Computed values

r²SCAN+rVV10 with HSE06 band edges run on Ag2GaAlSe4 [I-4], Si_Ga center, in the growth that favours it most finished: formation energy with Fermi level in mid gap = 0.58 eV
r²SCAN+rVV10 with HSE06 band edges run on chalcopyrite cadmium tin diphosphide [I-42d], P_i center, in the growth that favours it most finished: formation energy with Fermi level in mid gap = 2.34 eV
r²SCAN with HSE06 band edges run on diamond cubic elemental silicon, Cu_Si center, in the growth that favours it most finished: formation energy with Fermi level in mid gap = 2.49 eV
r²SCAN with HSE06 band edges run on CuAlGeS4 [I-4], F_S center, in the growth that favours it most finished: formation energy with Fermi level in mid gap = 1.89 eV
r²SCAN with HSE06 band edges run on MnAlSi [I4mm], Sb on Si's site, in the growth that favours it most (remark: further charges may be stable) finished: formation energy with Fermi level in mid gap = 2.48 eV
r²SCAN with HSE06 band edges run on Sr3GaN3 [P6_3/m], Vac_Ga center, in the growth that favours it most (remark: further charges may be stable) finished: formation energy with Fermi level in mid gap = 0.98 eV
r²SCAN with HSE06 band edges run on Ca2CuZn2P3 [P63/mmc], Li on Ca's site, in the growth that favours it most finished: formation energy with Fermi level in mid gap = -0.18 eV
r²SCAN with HSE06 band edges run on orthorhombic dicalcium stannide, Na_Ca center, site 4c at 0.16 0.25 0.57, in the growth that favours it most finished: formation energy with Fermi level in mid gap = -0.06 eV
r²SCAN+rVV10 with HSE06 band edges run on ZnSnSbAs [Cc], H_i center, in the growth that favours it most (remark: further charges may be stable) finished: formation energy with Fermi level in mid gap = 1.66 eV
r²SCAN with HSE06 band edges run on Zn4SeS3 [P-43m], Vac_Se center, in the growth that favours it most finished: formation energy with Fermi level in mid gap = 2.19 eV
r²SCAN with HSE06 band edges run on SrLaMgTaO6 [Pc], Vac_O center, site 2a at 0.0 0.48 0.79, in the growth that favours it most finished: formation energy with Fermi level in mid gap = -0.43 eV
r²SCAN+rVV10 with HSE06 band edges run on ZnTe [F-43m], Zn vacancy, in the growth that favours it most (remark: further charges may be stable) finished: formation energy with Fermi level in mid gap = 0.22 eV
r²SCAN+rVV10 with HSE06 band edges run on Ca4Bi2O [I4/mmm], Vac_Ca center, site 4c at 0 0.5 0, in the growth that favours it most finished: formation energy with Fermi level in mid gap = 0.31 eV
r²SCAN with HSE06 band edges run on Ag2GaBS4 [I-4], H_i center, in the growth that favours it most finished: formation energy with Fermi level in mid gap = 1.75 eV
r²SCAN+rVV10 with HSE06 band edges run on BeCdSn2As4 [I-4], Vac_Be center, in the growth that favours it most (remark: further charges may be stable) finished: formation energy with Fermi level in mid gap = 1.07 eV
r²SCAN with HSE06 band edges run on Sr2PO3N [Pnma], N_i center, in the growth that favours it most finished: formation energy with Fermi level in mid gap = 3.92 eV